First-principles data

titanium copper germanide Ti$_{2}$CuGe in P4/mmm, #123, -1% (001) biaxial strain by optB88-vdW -> wavenumber of the lowest-lying optical phonon at the Brillouin zone centre (negative if imaginary) 118.9 1/cm